First-principles data

Gd2AgHg (space group Fm-3m); DFT (r2SCAN); energy above hull 12 meV/atom; cohesive energy 3.24 eV/atom; states at Fermi level 0.75 per eV per atom; unenhanced Sommerfeld coefficient 7.04 mJ/(mol K²); density 10.22 g/cm³; formation energy with spin-orbit coupling -0.431 eV/atom
La2CuN (space group Cmcm); DFT (r2SCAN); energy above hull 47 meV/atom; cohesive energy 4.95 eV/atom; states at Fermi level 0.67 per eV per atom; unenhanced Sommerfeld coefficient 6.28 mJ/(mol K²); density 6.90 g/cm³
MoFeNi6 (space group P4/mmm); DFT (r2SCAN); energy above hull 74 meV/atom; cohesive energy 4.79 eV/atom; states at Fermi level 0.73 per eV per atom; unenhanced Sommerfeld coefficient 13.76 mJ/(mol K²); density 9.30 g/cm³
Ti3O (space group Cmmm); DFT (r2SCAN); energy above hull 0.0 meV/atom; cohesive energy 5.75 eV/atom; states at Fermi level 0.51 per eV per atom; unenhanced Sommerfeld coefficient 4.80 mJ/(mol K²); density 4.96 g/cm³
Ti3VC2N2 (space group C2/m), (0 1 0) face, slab thickness = 4.5 Å; PBEsol+DMFT; electronic heat capacity coefficient γ 9.904 mJ/(mol K²)
LaMg9Zn3 (space group C2/m); DFT (r2SCAN); energy above hull 1 meV/atom; cohesive energy 1.97 eV/atom; states at Fermi level 0.33 per eV per atom; unenhanced Sommerfeld coefficient 10.1 mJ/(mol K²); density 3.33 g/cm³
Pt2CuZn4 (space group P21/c); DFT (r2SCAN); energy above hull 104 meV/atom; cohesive energy 3.37 eV/atom; states at Fermi level 0.25 per eV per atom; unenhanced Sommerfeld coefficient 4.20 mJ/(mol K²); density 11.12 g/cm³; formation energy with spin-orbit coupling -0.327 eV/atom
MgIrZnSi (space group P63mc); DFT (r2SCAN); energy above hull 0.0 meV/atom; cohesive energy 4.33 eV/atom; states at Fermi level 0.17 per eV per atom; unenhanced Sommerfeld coefficient 1.56 mJ/(mol K²); density 8.32 g/cm³; formation energy with spin-orbit coupling -0.571 eV/atom
Ti3CoAl2C (space group Fd-3m); DFT (r2SCAN); energy above hull 16 meV/atom; cohesive energy 5.47 eV/atom; states at Fermi level 0.97 per eV per atom; unenhanced Sommerfeld coefficient 15.96 mJ/(mol K²); density 4.84 g/cm³
Heusler Rh2NiSn; PBEsol+DMFT; electronic heat capacity coefficient γ 27.220 mJ/(mol K²)
Ge2Se3 (space group R-3m); r2SCAN+rVV10; isochoric heat capacity (50 K) 48.0 J/(mol K); isochoric heat capacity (100 K) 91.5 J/(mol K); isochoric heat capacity (200 K) 114.5 J/(mol K); isochoric heat capacity (298 K) 120.0 J/(mol K); isochoric heat capacity (600 K) 123.5 J/(mol K); isochoric heat capacity (1000 K) 124.5 J/(mol K)
MgLa2FeSeS5 (space group P1); PBEsol+DMFT; electronic heat capacity coefficient γ 80.14 mJ/(mol K²)
Zr5Ge4 (space group P41212); DFT (r2SCAN); vibrational entropy (50 K) 19.8 J/(mol K); vibrational entropy (100 K) 85.5 J/(mol K); vibrational entropy (200 K) 204.3 J/(mol K); vibrational entropy (298 K) 285.3 J/(mol K); vibrational entropy (600 K) 437.4 J/(mol K); vibrational entropy (1000 K) 550.8 J/(mol K)
RuPdO2 (space group R-3m); PBEsol+DMFT; electronic heat capacity coefficient γ 11.872 mJ/(mol K²)
La3CuGa2 (space group Pnma); DFT (r2SCAN); energy above hull 27 meV/atom; cohesive energy 4.06 eV/atom; states at Fermi level 0.58 per eV per atom; unenhanced Sommerfeld coefficient 8.16 mJ/(mol K²); density 6.33 g/cm³
Sr2PtGa3 (space group Fmmm); DFT (r2SCAN); energy above hull 58 meV/atom; cohesive energy 3.67 eV/atom; states at Fermi level 0.55 per eV per atom; unenhanced Sommerfeld coefficient 7.74 mJ/(mol K²); density 6.40 g/cm³; formation energy with spin-orbit coupling -0.691 eV/atom